DFT results

When ScAu2 (space group I4/mmm, #139) is calculated with PET-OMAD-S (machine-learned potential) (remark: without LO-TO splitting), the highest phonon wavenumber at q = 0 (without LO–TO splitting) is 222 cm^-1.